{"formula": "Ag2WTe4", "sg": "I-42m", "xc": "BEEF-vdW", "unit-cell volume [Å³]": 481.1, "number of formula units Z": 2}
{"formula": "L12 Cu3Ag", "sg": "Pm-3m, no. 221", "xc": "GGA-PBEsol", "volume of the conventional unit cell [Å³]": 50.75, "number of formula units Z": 1, "volume per atom [Å³]": 12.69}
{"formula": "Hg5Se2Te3", "sg": "R3m, no. 160", "xc": "DFT-LDA", "unit cell volume (hexagonal axes) [Å³]": 946.9, "number of formula units Z": 3, "volume per atom [Å³]": 31.56}
{"formula": "cesium potassium antimonide", "sg": "F-43m, no. 216", "xc": "HSE06+D3", "cell volume [Å³]": 621.1, "number of atoms in the cell": 16, "volume per atom [Å³]": 38.82}
{"formula": "GaHf4C2Te", "sg": "P-6m2, no. 187", "xc": "r²SCAN", "volume of the unit cell (8 atoms) [Å³]": 134.4}
{"formula": "BiGeSbTe4", "sg": "I-4m2", "xc": "GGA-PBE", "unit cell volume [Å³]": 477.2, "number of formula units Z": 2, "volume per atom [Å³]": 34.09}
{"formula": "calcium cobalt aluminum silicide Ca3Co5Al2Si5", "sg": "Imm2, no. 44", "xc": "r²SCAN", "conventional cell volume (Z = 2) [Å³]": 468.6}
{"formula": "indium hafnium oxide In2HfO5", "sg": "Pnma, no. 62", "xc": "PBE0", "conventional cell volume (32 atoms) [Å³]": 408.6, "volume per atom [Å³]": 12.77}
{"formula": "scheelite SrWO4", "sg": "I41/a", "xc": "revTPSS", "cell volume [Å³]": 354.2, "number of atoms in the cell": 24, "volume per atom [Å³]": 14.76}
{"formula": "lead bismuth fluoride Pb2BiF7", "sg": "I4, no. 79", "xc": "r²SCAN", "unit cell volume [Å³]": 1528, "number of atoms in the cell": 100}
{"formula": "MgLaIO6", "sg": "P312, no. 149", "xc": "GGA-PBE", "volume of the conventional unit cell (9 atoms) [Å³]": 125.2}
{"formula": "thallium sodium silver oxide TlNa2AgO2", "sg": "I4mm, no. 107", "xc": "MACE-MPA-0+D3(BJ) (machine-learned potential)", "unit cell volume [Å³]": 208.4, "number of atoms in the cell": 12}
{"formula": "HfZr3Ag8 intermetallic", "sg": "Immm, no. 71", "xc": "GGA-PBEsol", "unit-cell volume [Å³]": 436.9, "number of formula units Z": 2, "volume per atom [Å³]": 18.20}
{"formula": "VCrSe2", "sg": "P-3m1", "xc": "SevenNet-0 (machine-learned potential)", "remark": "not the ground state", "cell volume [Å³]": 71.34, "number of atoms in the cell": 4}
{"formula": "barium zinc vanadium oxide Ba2ZnV2O8", "sg": "P2_1/c, no. 14", "xc": "r²SCAN", "unit-cell volume [Å³]": 790.9, "number of atoms in the cell": 52}
{"formula": "Li5SbO5", "sg": "C2/m, no. 12", "xc": "SevenNet-l3i5 (machine-learned potential)", "cell volume (22 atoms) [Å³]": 222.4}